DFT results

We ran r²SCAN+rVV10 with HSE06 band edges on Fm-3m CaF2(110) on R3c BiFeO3(11-20) and found that its valence-band offset (CaF2 minus BiFeO3) is -3.11 eV and its conduction-band offset (CaF2 minus BiFeO3) is 3.00 eV.
We ran r²SCAN+rVV10 with HSE06 band edges on a monoclinic SrGeO3(11-1)/tetragonal Bi2O2Te(112) heterostructure and found that its valence-band offset (SrGeO3 minus Bi2O2Te) is -3.51 eV.
We ran r²SCAN+rVV10 with HSE06 band edges on I4/mcm Ba3SiO5(112) on R-3 MgTiO3(10-14) and found that its valence-band offset (Ba3SiO5 minus MgTiO3) is 3.82 eV and its conduction-band offset (Ba3SiO5 minus MgTiO3) is 3.49 eV.
We ran r²SCAN+rVV10 with HSE06 band edges on a trigonal PtS2(0001)/trigonal Li2CeN2(0001) heterostructure and found that its valence-band offset (PtS2 minus Li2CeN2) is -0.37 eV and its conduction-band offset (PtS2 minus Li2CeN2) is -1.85 eV.
We ran r²SCAN+rVV10 with HSE06 band edges on F-43m BAs(110) on F-43m BeS(110) and found that its valence-band offset (BAs minus BeS) is 2.56 eV and its conduction-band offset (BAs minus BeS) is 0.239 eV.
When Pmmm KAuO2(011) on Fd-3m Si(110) is calculated with r²SCAN+rVV10 with HSE06 band edges, the valence-band offset (KAuO2 minus Si) is -1.60 eV and the conduction-band offset (KAuO2 minus Si) is 0.183 eV.
When R-3c AlF3(10-14) on I41/amd CaCrO4(101) is calculated with r²SCAN+rVV10 with HSE06 band edges, the valence-band offset (AlF3 minus CaCrO4) is -1.76 eV and the conduction-band offset (AlF3 minus CaCrO4) is 5.42 eV.
When a tetragonal CdSnAs2(110)/tetragonal AgInSe2(110) heterostructure is calculated with HSE (remark: not checked against measurements), the valence-band offset (CdSnAs2 minus AgInSe2) is 0.55 eV and the conduction-band offset (CdSnAs2 minus AgInSe2) is -0.16 eV.